Task: estimate the r2SCAN with independent particles and HSE06's gap, at 589 nm result for AlInO$_3$ in P6$_3$/mmc.
Answer: birefringence Δn at 589 nm for a photon energy below the direct gap 0.044 and sub-direct-gap refractive index n(589 nm) 1.87

Task: estimate the r2SCAN with independent particles and HSE06's gap, at 589 nm result for rutile (TiO$_2$).
Answer: birefringence Δn at 589 nm for a photon energy below the direct gap 0.201 and sub-direct-gap refractive index n(589 nm) 2.57

Task: estimate the r2SCAN with independent particles and G0W0's gap, at 589 nm result for Mg2BeP2 in P63/mmc.
Answer: birefringence Δn at 589 nm for a photon energy below the direct gap 0.135 and sub-direct-gap refractive index n(589 nm) 2.71

Task: estimate the r2SCAN with independent particles and HSE06's gap, at 589 nm result for GaZn$_2$O$_2$N in Cmc2$_1$.
Answer: birefringence Δn at 589 nm for a photon energy below the direct gap 0.037 and sub-direct-gap refractive index n(589 nm) 2.14

Q: What does r2SCAN+rVV10 with independent particles and HSE06's gap, at 589 nm give for W$_7$Sn$_4$S$_{14}$Cl$_8$ in P3?
A: The birefringence Δn at 589 nm for a photon energy below the direct gap is 0.825 and the sub-direct-gap refractive index n(589 nm) is 3.07.